{"compound": "hexagonal cesium cadmium bromide", "system": "Cs interstitial", "method": "r2SCAN+rVV10 with HSE06 band edges", "remark": "further charges may be stable", "zero-phonon line (ZPL) for hole capture at q = 0 [eV]": 2.92, "reorganization energy for hole capture by the q = 0 defect [eV]": 1.20, "⟨ħω⟩ (h⁺ capture, initial q = 0) [meV]": 14, "lower bound on the Huang–Rhys factor S for hole capture in charge state 0": 87.7, "classical barrier for nonradiative hole capture in charge state 0 [eV]": 0.62, "luminescence band maximum for radiative capture of a hole by the defect with charge 0 [eV]": 1.72}
{"compound": "RTP (rubidium titanyl phosphate)", "system": "Cl on the O site, crystallographic site 4a located at 0.22, 0.55, 0.68", "method": "r2SCAN with HSE06 band edges", "zero-phonon line (ZPL) for hole capture at q = 0 [eV]": 3.87, "reorganization energy for hole capture by the q = 0 defect [eV]": 0.88, "⟨ħω⟩ (h⁺ capture, initial q = 0) [meV]": 92, "lower bound on the Huang–Rhys factor S for hole capture in charge state 0": 9.5, "classical barrier for nonradiative hole capture in charge state 0 [eV]": 2.54, "luminescence band maximum for radiative capture of a hole by the defect with charge 0 [eV]": 2.99}
{"compound": "Rb3Tl2I5", "space_group": "C2/m", "system": "O on the I site, 2c site (0, 0, 0.5)", "method": "r2SCAN+rVV10 with HSE06 band edges", "zero-phonon line for electron capture in charge state 0 [eV]": 2.79, "relaxation energy E_rel (electron capture, initial charge 0) [eV]": 0.62, "average phonon energy ⟨ħω⟩ for electron trapping at a defect of charge 0 [meV]": 8, "Huang–Rhys factor (lower bound) for electron capture in the 0 charge state": 80.5, "classical ΔEb for nonradiative electron capture at charge 0 [eV]": 1.92, "vertical emission energy for radiative electron capture by the 0 state [eV]": 2.18}
{"compound": "Li7TaO6", "space_group": "R3", "system": "O interstitial", "method": "r2SCAN with HSE06 band edges", "zero-phonon line (ZPL) for hole capture at q = -1 [eV]": 3.16, "reorganization energy for hole capture by the q = -1 defect [eV]": 2.07, "⟨ħω⟩ (h⁺ capture, initial q = -1) [meV]": 39, "lower bound on the Huang–Rhys factor S for hole capture in charge state -1": 52.5, "luminescence band maximum for radiative capture of a hole by the defect with charge -1 [eV]": 1.09}
{"compound": "In6WO12", "space_group": "R-3", "system": "In interstitial", "method": "hybrid DFT (HSE06)", "remark": "further charges may be stable", "zero-phonon line (ZPL) for hole capture at q = +2 [eV]": 3.39, "reorganization energy for hole capture by the q = +2 defect [eV]": 1.00, "⟨ħω⟩ (h⁺ capture, initial q = +2) [meV]": 73, "lower bound on the Huang–Rhys factor S for hole capture in charge state +2": 13.8, "classical barrier for nonradiative hole capture in charge state +2 [eV]": 1.43, "luminescence band maximum for radiative capture of a hole by the defect with charge +2 [eV]": 2.39}
{"compound": "Ag3TaS4", "space_group": "P-43m", "system": "Ag interstitial", "method": "r2SCAN+rVV10 with HSE06 band edges", "remark": "further charges may be stable", "zero-phonon line (ZPL) for hole capture at q = 0 [eV]": 1.83, "reorganization energy for hole capture by the q = 0 defect [eV]": 0.07, "luminescence band maximum for radiative capture of a hole by the defect with charge 0 [eV]": 1.76, "emission FWHM at 300 K for hole capture in charge state 0 [eV]": 0.15}
{"compound": "bixbyite indium oxide", "space_group": "Ia-3", "system": "vanadium on the In site, 24d: 0.28, 0, 0.25", "method": "r2SCAN with HSE06 band edges", "remark": "further charges may be stable", "zero-phonon line (ZPL) for hole capture at q = +1 [eV]": 1.66, "reorganization energy for hole capture by the q = +1 defect [eV]": 0.65, "⟨ħω⟩ (h⁺ capture, initial q = +1) [meV]": 66, "lower bound on the Huang–Rhys factor S for hole capture in charge state +1": 9.9, "classical barrier for nonradiative hole capture in charge state +1 [eV]": 0.39, "luminescence band maximum for radiative capture of a hole by the defect with charge +1 [eV]": 1.01}
{"compound": "Sc2TeSe2", "space_group": "Immm", "system": "Sc-site vacancy", "method": "r2SCAN+rVV10 with HSE06 band edges", "zero-phonon line for electron capture in charge state +1 [eV]": 0.92, "classical ΔEb for nonradiative electron capture at charge +1 [eV]": 0.01}
{"compound": "Zr3O3N2", "space_group": "Cm", "system": "N interstitial", "method": "r2SCAN with HSE06 band edges", "remark": "further charges may be stable", "zero-phonon line for electron capture in charge state 0 [eV]": 2.05, "relaxation energy E_rel (electron capture, initial charge 0) [eV]": 1.01, "average phonon energy ⟨ħω⟩ for electron trapping at a defect of charge 0 [meV]": 75, "Huang–Rhys factor (lower bound) for electron capture in the 0 charge state": 13.5, "classical ΔEb for nonradiative electron capture at charge 0 [eV]": 0.26, "vertical emission energy for radiative electron capture by the 0 state [eV]": 1.04}
{"compound": "ScF3", "space_group": "Pm-3m", "system": "interstitial Cu", "method": "r2SCAN with HSE06 band edges", "zero-phonon line for electron capture in charge state +2 [eV]": 5.01, "relaxation energy E_rel (electron capture, initial charge +2) [eV]": 1.84, "average phonon energy ⟨ħω⟩ for electron trapping at a defect of charge +2 [meV]": 51, "Huang–Rhys factor (lower bound) for electron capture in the +2 charge state": 35.8, "classical ΔEb for nonradiative electron capture at charge +2 [eV]": 1.37, "vertical emission energy for radiative electron capture by the +2 state [eV]": 3.17}
{"compound": "α-lithium orthoborate", "system": "Cl on the O site, Wyckoff position 4e at (0.14, 0.17, 0.72)", "method": "r2SCAN with HSE06 band edges", "zero-phonon line (ZPL) for hole capture at q = -1 [eV]": 4.52, "reorganization energy for hole capture by the q = -1 defect [eV]": 1.96, "⟨ħω⟩ (h⁺ capture, initial q = -1) [meV]": 101, "lower bound on the Huang–Rhys factor S for hole capture in charge state -1": 19.4, "classical barrier for nonradiative hole capture in charge state -1 [eV]": 0.84, "luminescence band maximum for radiative capture of a hole by the defect with charge -1 [eV]": 2.56}
{"compound": "Ge3SiO8", "space_group": "P3221", "system": "O-site vacancy, 6c site (0.19, 0.55, 0.92)", "method": "DD-RSH-CAM", "remark": "further charges may be stable", "zero-phonon line (ZPL) for hole capture at q = -1 [eV]": 7.88, "reorganization energy for hole capture by the q = -1 defect [eV]": 1.69, "⟨ħω⟩ (h⁺ capture, initial q = -1) [meV]": 65, "classical barrier for nonradiative hole capture in charge state -1 [eV]": 5.67, "luminescence band maximum for radiative capture of a hole by the defect with charge -1 [eV]": 6.19, "emission FWHM at 300 K for hole capture in charge state -1 [eV]": 0.85}
{"compound": "La3ONS2", "space_group": "C2/m", "system": "N on S's site, site 4i at 0.21 0 0.16", "method": "r2SCAN with HSE06 band edges", "remark": "further charges may be stable", "zero-phonon line for electron capture in charge state 0 [eV]": 1.99, "relaxation energy E_rel (electron capture, initial charge 0) [eV]": 0.66, "average phonon energy ⟨ħω⟩ for electron trapping at a defect of charge 0 [meV]": 36, "Huang–Rhys factor (lower bound) for electron capture in the 0 charge state": 18.4, "vertical emission energy for radiative electron capture by the 0 state [eV]": 1.33}
{"compound": "CaBi2HfO6", "space_group": "R3", "system": "O vacancy, site 9b at 0.03 0.75 0.61", "method": "r2SCAN with HSE06 band edges", "remark": "further charges may be stable", "zero-phonon line (ZPL) for hole capture at q = 0 [eV]": 2.46, "reorganization energy for hole capture by the q = 0 defect [eV]": 0.83, "⟨ħω⟩ (h⁺ capture, initial q = 0) [meV]": 41, "lower bound on the Huang–Rhys factor S for hole capture in charge state 0": 20.0, "classical barrier for nonradiative hole capture in charge state 0 [eV]": 0.80, "luminescence band maximum for radiative capture of a hole by the defect with charge 0 [eV]": 1.63}
{"compound": "cubic SrTiO3", "space_group": "Pm-3m", "system": "N on O's site", "method": "r2SCAN with HSE06 band edges", "remark": "The perfect crystal gains by a distortion that a defect or a carrier set off in another calculation, so it is probably unstable at 0 K, and these numbers are for the undistorted form", "zero-phonon line for electron capture in charge state 0 [eV]": 1.92, "relaxation energy E_rel (electron capture, initial charge 0) [eV]": 1.06, "average phonon energy ⟨ħω⟩ for electron trapping at a defect of charge 0 [meV]": 62, "Huang–Rhys factor (lower bound) for electron capture in the 0 charge state": 17.0, "classical ΔEb for nonradiative electron capture at charge 0 [eV]": 0.18, "vertical emission energy for radiative electron capture by the 0 state [eV]": 0.86}
{"compound": "BaAlNbO5", "space_group": "C2/c", "system": "Al on Nb's site", "method": "r2SCAN with HSE06 band edges", "zero-phonon line for electron capture in charge state -1 [eV]": 2.49, "relaxation energy E_rel (electron capture, initial charge -1) [eV]": 1.13, "average phonon energy ⟨ħω⟩ for electron trapping at a defect of charge -1 [meV]": 67, "Huang–Rhys factor (lower bound) for electron capture in the -1 charge state": 16.8, "classical ΔEb for nonradiative electron capture at charge -1 [eV]": 0.41, "vertical emission energy for radiative electron capture by the -1 state [eV]": 1.37}
{"compound": "Dy2ZnS4", "space_group": "Pnma", "system": "S vacancy, site 8d at 0.17 0.52 0.25", "method": "r2SCAN with HSE06 band edges", "remark": "further charges may be stable", "zero-phonon line (ZPL) for hole capture at q = 0 [eV]": 1.86, "reorganization energy for hole capture by the q = 0 defect [eV]": 1.09, "⟨ħω⟩ (h⁺ capture, initial q = 0) [meV]": 20, "lower bound on the Huang–Rhys factor S for hole capture in charge state 0": 55.3, "classical barrier for nonradiative hole capture in charge state 0 [eV]": 0.13, "luminescence band maximum for radiative capture of a hole by the defect with charge 0 [eV]": 0.77}
{"compound": "BaGeSi3O9", "space_group": "P-6c2", "system": "K on Ba's site", "method": "r2SCAN with HSE06 band edges", "remark": "further charges may be stable", "zero-phonon line for electron capture in charge state 0 [eV]": 4.69, "relaxation energy E_rel (electron capture, initial charge 0) [eV]": 1.34, "average phonon energy ⟨ħω⟩ for electron trapping at a defect of charge 0 [meV]": 80, "Huang–Rhys factor (lower bound) for electron capture in the 0 charge state": 16.8, "classical ΔEb for nonradiative electron capture at charge 0 [eV]": 2.09, "vertical emission energy for radiative electron capture by the 0 state [eV]": 3.35}
{"compound": "HT-clinoenstatite magnesium metasilicate", "system": "Cl on the O site, Wyck. 8f, x/a = 0.12, y/b = 0.25, z/c = 0.16", "method": "r2SCAN with HSE06 band edges", "remark": "further charges may be stable", "zero-phonon line (ZPL) for hole capture at q = -1 [eV]": 5.23, "reorganization energy for hole capture by the q = -1 defect [eV]": 1.90, "⟨ħω⟩ (h⁺ capture, initial q = -1) [meV]": 81, "lower bound on the Huang–Rhys factor S for hole capture in charge state -1": 23.3, "classical barrier for nonradiative hole capture in charge state -1 [eV]": 1.46, "luminescence band maximum for radiative capture of a hole by the defect with charge -1 [eV]": 3.33}
{"compound": "TlPt2Se3", "space_group": "P-3m1", "system": "H in an interstitial position", "method": "r2SCAN with HSE06 band edges", "zero-phonon line (ZPL) for hole capture at q = 0 [eV]": 0.65, "reorganization energy for hole capture by the q = 0 defect [eV]": 0.31}
{"compound": "sinoite (disilicon dinitride oxide)", "system": "Hf on the Si site", "method": "r2SCAN with HSE06 band edges", "zero-phonon line (ZPL) for hole capture at q = -2 [eV]": 5.14, "reorganization energy for hole capture by the q = -2 defect [eV]": 2.85, "luminescence band maximum for radiative capture of a hole by the defect with charge -2 [eV]": 2.30, "emission FWHM at 300 K for hole capture in charge state -2 [eV]": 0.99}
{"compound": "α-zinc pyrovanadate", "system": "Zn interstitial", "method": "r2SCAN with HSE06 band edges", "remark": "further charges may be stable", "zero-phonon line (ZPL) for hole capture at q = +1 [eV]": 2.76, "reorganization energy for hole capture by the q = +1 defect [eV]": 0.67, "⟨ħω⟩ (h⁺ capture, initial q = +1) [meV]": 91, "lower bound on the Huang–Rhys factor S for hole capture in charge state +1": 7.3, "classical barrier for nonradiative hole capture in charge state +1 [eV]": 1.64, "luminescence band maximum for radiative capture of a hole by the defect with charge +1 [eV]": 2.09}
{"compound": "V2O5 (vanadium pentoxide)", "space_group": "C2/m", "system": "Si on the vanadium site", "method": "r2SCAN+rVV10 with HSE06 band edges", "zero-phonon line (ZPL) for hole capture at q = -1 [eV]": 1.80}
{"compound": "minrecordite CaZn(CO3)2", "system": "La on the Ca site", "method": "r2SCAN with HSE06 band edges", "zero-phonon line (ZPL) for hole capture at q = -1 [eV]": 4.90, "reorganization energy for hole capture by the q = -1 defect [eV]": 1.73, "⟨ħω⟩ (h⁺ capture, initial q = -1) [meV]": 92, "classical barrier for nonradiative hole capture in charge state -1 [eV]": 1.46, "luminescence band maximum for radiative capture of a hole by the defect with charge -1 [eV]": 3.18, "emission FWHM at 300 K for hole capture in charge state -1 [eV]": 0.97}